Computed values

| Compound | Symmetry | Theory | Remark | Result | expt. |
|---|---|---|---|---|---|
| rutile O₂Ti | P4₂/mnm | DFT-PBE | - | mean electronic relative permittivity 7.926; long-wavelength refractive index (mean over directions) 2.815 | electronic permittivity 7.33 (rutile, low temperature), refractive index 2.903 (rutile, at 589 nm, higher of two principal indices) |
| As₂CSr | R3̄m | DFT-PBEsol | doubtful | mean electronic relative permittivity 9.605; long-wavelength refractive index (mean over directions) 3.099 | - |
| BaSrHf2O6 | Cmmm | DFT-PBE | - | mean electronic relative permittivity 4.505; long-wavelength refractive index (mean over directions) 2.123 | - |
| trigonal As₂Mg₃ | - | DFT-PBEsol | doubtful | mean electronic relative permittivity 11.11; mean lattice thermal conductivity at 300 K 2.242 W/(m K); lattice thermal conductivity across the c axis at 300 K 2.119 W/(m K); lattice thermal conductivity along the c axis at 300 K 2.487 W/(m K); mean lattice thermal conductivity at 300 K with a single isotope of each element 2.253 W/(m K); long-wavelength refractive index (mean over directions) 3.333 | - |